Ga2Ge2S5 (space group Pna21) by r²SCAN -> mean atomic volume 22.9 Å^3/atom
monoclinic WIn2KF8 (space group No. 12) by r²SCAN+U -> distance between the nearest tungsten and fluorine atoms 1.95 Å, distance between the nearest indium and fluorine atoms 2.21 Å, distance between the nearest potassium and fluorine atoms 2.64 Å
rhombohedral NbTa3Li4O12 (space group No. 146) by r²SCAN -> ab-plane hole mass 3.2 m_e, effective hole mass along the crystallographic c axis 7.0 m_e
orthorhombic Al3Cu2FeZr2Sc (space group No. 38) by r²SCAN (remark: metallic, and in good metals electrons carry most of the heat) -> Pugh's ratio B/G 2.05, longitudinal speed of sound 5.93 km s⁻¹, transverse sound velocity 3.23 km s⁻¹, mean sound speed 3.60 km s⁻¹, Debye temperature θ_D 421 K, minimum lattice contribution to the thermal conductivity 1.1 W/(m·K)
Mn3Fe4V6O24 (space group P-1) by r²SCAN+U -> formation energy -2.17 eV per atom
monoclinic ZnIr2Rh (space group No. 12) by r²SCAN -> density of states at the Fermi level 0.91 per eV per atom
cubic PtCo4Nb (space group No. 216), +3% equibiaxial strain in (001) by LDA -> mean atomic volume 12.0 Å^3/atom
rhombohedral Al2Ti3Hf2C3 (space group No. 160) by PBEsol -> DOS near E_F (about ±0.4 eV) 0.338 states/eV per atom
cubic strontium hexaboride (SrB6) (space group No. 221), electrons in the conduction band by HSE06 + spin-orbit coupling -> thermopower at room temperature for a doping level of 1e+18 cm⁻³ -419 μV K⁻¹, thermopower at room temperature for a doping level of 1e+19 cm⁻³ -227 μV K⁻¹, thermopower at room temperature for a doping level of 1e+20 cm⁻³ -76 μV K⁻¹
HfNi6Sb (space group P4/mmm) by r²SCAN -> formation energy -0.29 eV per atom
orthorhombic CdCaSrAsP (space group No. 36) by r²SCAN+rVV10 -> theoretical minimum direct energy gap 1.29 eV
tetragonal Ga6CoY (space group No. 123) by r²SCAN -> average interband ε₂ between 800 and 2500 nm 33
orthorhombic PtIr5Ti2 (space group No. 55) by r²SCAN -> mean atomic volume 14.4 Å^3/atom
CrRh2Pb (space group I4/mmm), +1% biaxial strain in the (001) plane by PBEsol -> DOS near E_F (about ±0.4 eV) 0.626 states/eV per atom, maximum spin magnetic moment on a single atom 2.842 μ_B, E_strain 2.150 meV per atom, average of the two in-plane principal stresses (tension taken as positive) 2.009 GPa
tetragonal Be2TeSe (space group No. 122), selenium-on-tellurium antisite defect (Se_Te), in the growth limit that most favours this defect by r²SCAN with HSE06 band edges -> defect formation energy of the 0 charge state for E_F at the valence band edge 0.05 eV
VNi4Cu3 (space group I4/mmm) by r²SCAN -> CIELAB lightness L* 86, CIE a* 0.00, CIELAB b* (+ yellow, − blue) 2, CIELAB chroma C* 2